* Ca2Ni3AuGe4 (P-4m2, No. 115): r2SCAN E_above_hull 66 meV per atom, cohesive energy 4.21 eV atom⁻¹, DOS at E_F 0.47 per eV per atom, bare electronic specific heat coefficient γ 11.0 mJ/(mol K²), theoretical density 7.26 g/cm³, SOC-corrected formation energy -0.509 eV atom⁻¹
* ScSeS (P21): r2SCAN E_above_hull 119 meV per atom, cohesive energy 4.82 eV atom⁻¹, DOS at E_F 0.06 per eV per atom, bare electronic specific heat coefficient γ 0.45 mJ/(mol K²), theoretical density 4.13 g/cm³